DFT results

formula & space group & system & method & result \\
\hline
La1 O16 Sr7 V4 & P4mm & - & r²SCAN & volume 13.2 Å³ per atom \\
Ni2Al3 & I4/mmm & - & AM05+SOC & density of states within about 0.2 eV of the Fermi level 0.264 states/eV per atom \\
(001)-oriented Mg1 O4 Pt1 Zn1 surface & P4122 & - & r²SCAN & surface energy 1.66 J/m² \\
Al4 Ca1 Gd1 Ni2 & Amm2 & 155Gd Mössbauer spectrum & r²SCAN & isomer shift against a source in SmPd3 (Gd) 0.38 mm/s; quadrupole coupling (Gd) 6.95 mm/s; field gradient Vzz (Gd) 15.8 ×10²¹ V/m²; field gradient's asymmetry (Gd) 0.93 \\
Ga1 O6 Sr2 Ti1 & Fm-3m & - & r²SCAN & reflectance (450 nm) 11 %; reflectance (550 nm) 7 %; reflectance (633 nm) 5 %; reflectance (650 nm) 5 % \\
Cr2 Ru1 V1 & F-43m & 99Ru Mössbauer spectrum & r²SCAN & isomer shift against Ru metal (Ru) 0.13 mm/s; quadrupole coupling (Ru) 0.00 mm/s \\
CuInSe2(110) (I-42d) with a Ge3N4(10-10) (P31c) overlayer & - & - & r2SCAN+rVV10 with HSE06 band edges & valence offset (film less substrate) -0.644 eV; conduction offset (film less substrate) 2.44 eV \\
orthorhombic perovskite-structured NaTaO3(001)/Ni(001) interface & - & - & r2SCAN+rVV10 with HSE06 band edges & electron barrier 0.36 eV \\